{"formula": "monoclinic LaTaO₄ (100) contacted by hexagonal TaB₂ (0001)", "xc": "r2SCAN+rVV10 with HSE06 band edges", "remark": "this method failed a lab check: a barrier's change between two metals on one substrate", "n-type Schottky barrier [eV]": 0.22, "p-type Schottky barrier [eV]": 4.78}
{"formula": "hexagonal Si₃N₄ (101̄0) contacted by cubic HoTl (100)", "xc": "r2SCAN+rVV10 with HSE06 band edges", "remark": "this method failed a lab check: a barrier's change between two metals on one substrate; 4f levels left out", "n-type Schottky barrier [eV]": 2.97, "p-type Schottky barrier [eV]": 2.82}
{"formula": "P63/mmc Ti2AlC(0001) on P2/c ScTaO4(110)", "xc": "r2SCAN+rVV10 with HSE06 band edges", "remark": "this method failed a lab check: a barrier's change between two metals on one substrate", "n-type Schottky barrier [eV]": 0.929, "p-type Schottky barrier [eV]": 4.86}
{"formula": "cubic YN (100) contacted by cubic Cu₁₅Si₄ (100)", "xc": "r2SCAN+rVV10 with HSE06 band edges", "remark": "this method failed a lab check: a barrier's change between two metals on one substrate", "n-type Schottky barrier [eV]": -0.203, "p-type Schottky barrier [eV]": 1.27}
{"formula": "C2/m NbTe2(20-1) on Pnma Ca2Ge(001)", "xc": "r2SCAN+rVV10 with HSE06 band edges", "remark": "this method failed a lab check: a barrier's change between two metals on one substrate", "n-type Schottky barrier [eV]": 0.762, "p-type Schottky barrier [eV]": -0.0675}
{"formula": "Ccce AuSn4(001) on P-1 In4Sn3O12(001)", "xc": "r2SCAN+rVV10 with HSE06 band edges", "remark": "this method failed a lab check: a barrier's change between two metals on one substrate", "n-type Schottky barrier [eV]": -0.390, "p-type Schottky barrier [eV]": 3.17}
{"formula": "tetragonal HgCdTe₂ (001) [zincblende (100)] contacted by orthorhombic NiSi (011)", "xc": "r2SCAN+rVV10 with HSE06 band edges", "remark": "this method failed a lab check: a barrier's change between two metals on one substrate", "n-type Schottky barrier [eV]": -0.277, "p-type Schottky barrier [eV]": 0.709}
{"formula": "Pt(001) on LaAlO3(11−20) (rhombohedral perovskite structure)", "xc": "r2SCAN+rVV10 with HSE06 band edges", "n-type Schottky barrier [eV]": 2.27}
{"formula": "cubic ZnSe (110) contacted by cubic CoSi₂ (111)", "xc": "r2SCAN+rVV10 with HSE06 band edges", "remark": "this method failed a lab check: a barrier's change between two metals on one substrate", "n-type Schottky barrier [eV]": 0.73, "p-type Schottky barrier [eV]": 1.61}
{"formula": "CoSi in contact with AlAs (110)", "xc": "r2SCAN with HSE06 band edges", "remark": "this method failed a lab check: a barrier's change between two contacts on one III–V crystal; this method failed a lab check: a barrier's change between two nitrides or other such compounds on Si or Ge", "n-type Schottky barrier [eV]": 0.970, "p-type Schottky barrier [eV]": 1.02}
{"formula": "NiAl (110)/corundum-structured Al₂O₃ (0001) interface", "xc": "r2SCAN+rVV10 with HSE06 band edges", "n-type Schottky barrier [eV]": 4.59}
{"formula": "VIr on Si(001)", "xc": "r2SCAN with HSE06 band edges", "remark": "this method failed its lab check", "n-type Schottky barrier [eV]": 0.57, "p-type Schottky barrier [eV]": 0.55}
{"formula": "Pb(111) on Nb2O5(100) (B-type pentoxide structure)", "xc": "r2SCAN+rVV10 with HSE06 band edges", "n-type Schottky barrier [eV]": 0.33}
{"formula": "cubic SrO (100) contacted by cubic Yb (110), coincidence cell 2", "xc": "r2SCAN+rVV10 with HSE06 band edges", "remark": "this method failed a lab check: a barrier's change between two metals on one substrate", "n-type Schottky barrier [eV]": 0.321, "p-type Schottky barrier [eV]": 4.45}
{"formula": "HfSi in contact with BeTe (110)", "xc": "r2SCAN with HSE06 band edges", "remark": "this method failed a lab check: a barrier's change between two contacts on one III–V crystal; this method failed a lab check: a barrier's change between two nitrides or other such compounds on Si or Ge", "n-type Schottky barrier [eV]": 2.23, "p-type Schottky barrier [eV]": 0.182}
{"formula": "Hf₂Ga in contact with 6H-SiC (0001)", "xc": "r2SCAN with HSE06 band edges", "remark": "this method failed its lab check", "n-type Schottky barrier [eV]": 0.74, "p-type Schottky barrier [eV]": 2.17}
{"formula": "Ca on AlSb(001)", "xc": "r2SCAN with HSE06 band edges", "remark": "this method failed a lab check: a barrier's change between two contacts on one III–V crystal; this method failed a lab check: a barrier's change between two nitrides or other such compounds on Si or Ge", "n-type Schottky barrier [eV]": 0.476, "p-type Schottky barrier [eV]": 1.10}
{"formula": "YIr on AlGaN2(0001)", "xc": "r2SCAN with HSE06 band edges", "remark": "this method failed its lab check", "n-type Schottky barrier [eV]": 0.97, "p-type Schottky barrier [eV]": 3.21}
{"formula": "Zr₃Si₂ in contact with Si (111), with interfacial Sn", "xc": "r2SCAN with HSE06 band edges", "remark": "this method failed its lab check", "n-type Schottky barrier [eV]": 0.41, "p-type Schottky barrier [eV]": 0.71}
{"formula": "Ir (001)/ZnO (112̄0) interface", "xc": "r2SCAN+rVV10 with HSE06 band edges", "n-type Schottky barrier [eV]": 0.54, "measured": "Ir on ZnO: Schottky barrier for electrons = 0.54 eV ((000-1) face, low defect density, no plasma clean, ideality factor 1.66, I-V)"}
{"formula": "orthorhombic Sb₂Se₃ (100) contacted by tetragonal Co₂B (101)", "xc": "r2SCAN+rVV10 with HSE06 band edges", "remark": "this method failed a lab check: a barrier's change between two metals on one substrate", "n-type Schottky barrier [eV]": 0.279, "p-type Schottky barrier [eV]": 1.06}
{"formula": "trigonal Ba₅Ta₄O₁₅ (0001) contacted by cubic HoAs (100)", "xc": "r2SCAN+rVV10 with HSE06 band edges", "remark": "this method failed a lab check: a barrier's change between two metals on one substrate; 4f levels left out", "n-type Schottky barrier [eV]": 0.56, "p-type Schottky barrier [eV]": 3.79}
{"formula": "tetragonal YPO₄ (100) contacted by hexagonal Ti (101̄0), coincidence cell 3", "xc": "r2SCAN+rVV10 with HSE06 band edges", "remark": "this method failed a lab check: a barrier's change between two metals on one substrate", "n-type Schottky barrier [eV]": 2.38, "p-type Schottky barrier [eV]": 5.49}
{"formula": "P-6m2 NbN(10-10) on P63mc BeO(11-20)", "xc": "r2SCAN+rVV10 with HSE06 band edges", "remark": "this method failed a lab check: a barrier's change between two metals on one substrate", "n-type Schottky barrier [eV]": 6.71, "p-type Schottky barrier [eV]": 2.89}